DFT results

r²SCAN+rVV10 predicts that CsSnBSe3 in R3 has a volume of the unit cell (hexagonal axes, Z = 3) of 562.0 Å³. HSE06+D3(BJ) predicts that Mo₃WS₄Se₄ in P1, no. 1 has a volume of the unit cell of 213.1 Å³ and a number of formula units Z of 1. HISS predicts that LaFeO₃ in Imma, no. 74 (remark: doubtful) has a volume of the unit cell (Z = 4) of 241.2 Å³. revTPSS predicts that HfN in P6₃/mmc, no. 194 has a volume of the unit cell (Z = 4) of 92.56 Å³. r²SCAN+rVV10 predicts that AgBiTe2 in Pnma has a volume of the unit cell of 515.2 Å³ and a number of atoms in the cell of 16. rigid-ion Morse (force field) predicts that CaSnGeO₅ in C2/c, no. 15 has a volume of the unit cell of 422.3 Å³ and a number of formula units Z of 4. r2SCAN predicts that La₃Mg₃HfNbO₁₂ in Ia3̄, no. 206 has a volume of the unit cell (Z = 8) of 2170 Å³. r²SCAN+U predicts that Li₂CoO₃ in Immm, no. 71 has a volume of the unit cell of 95.16 Å³ and a number of formula units Z of 2. MACE-MPA-0 (machine-learned potential) predicts that MgPbMn₂Te₄ in R3m, no. 160 (remark: not the ground state) has a volume of the unit cell (hexagonal axes, 24 atoms) of 873.5 Å³. MACE-MPA-0+D3(BJ) (machine-learned potential) gives Sr₂ZrPdO₆ in Fm3̄m, no. 225 a volume of the unit cell (Z = 4) of 531.3 Å³. r2SCAN gives Yb₂AlSbO₆ in I4/m, no. 87 a volume of the unit cell of 227.0 Å³, a number of atoms in the cell of 20 and a volume per atom of 11.35 Å³. r2SCAN predicts that LaPdPtIn in R3m, no. 160 has a volume of the unit cell (hexagonal axes, Z = 3) of 268.1 Å³. r2SCAN gives ScCr2Zn in P4/nmm a volume of the unit cell of 754.6 Å³ and a number of atoms in the cell of 48. HSE06 predicts that Ca₅Mg₃C₁₆ in Fmmm, no. 69 has a volume of the unit cell (96 atoms) of 1505 Å³ and a volume per atom of 15.68 Å³. HSE06 predicts that ordered CaZnSi₀.₅Ge₀.₅ in P6̄m2, no. 187 has a volume of the unit cell of 130.2 Å³, a number of atoms in the cell of 6 and a volume per atom of 21.70 Å³. r2SCAN gives SrCu₃Al₂ in P6/mmm, no. 191 a volume of the unit cell (Z = 1) of 102.4 Å³ and a volume per atom of 17.06 Å³. revPBE predicts that wakefieldite (YVO₄) has a volume of the unit cell of 333.4 Å³, a number of atoms in the cell of 24 and a volume per atom of 13.89 Å³. PBE gives Ni₃ZnO₄ in Pm3̄n, no. 223 a volume of the unit cell of 153.6 Å³ and a number of atoms in the cell of 16. r²SCAN+rVV10 predicts that Rh₂SbTe₆ in P2₁, no. 4 has a volume of the unit cell (Z = 8) of 1855 Å³. LDA+SOC gives BaAgCu2 in R-3m a volume of the unit cell (hexagonal axes, Z = 3) of 259.7 Å³ and a volume per atom of 21.64 Å³. r2SCAN predicts that KPu(AsO₄)₂ in C2/m, no. 12 has a volume of the unit cell of 447.4 Å³ and a number of formula units Z of 2. PBEsol gives Ba₂TaOsO₆ in P4/mmm, no. 123 a volume of the unit cell (Z = 1) of 131.9 Å³. PBE predicts that Pt₂GeSi in Pmn2₁, no. 31 has a volume of the unit cell of 128.9 Å³ and a number of formula units Z of 2. r2SCAN gives TlCoHfS3 in P21/m a volume of the unit cell of 267.5 Å³, a number of formula units Z of 2 and a volume per atom of 22.29 Å³.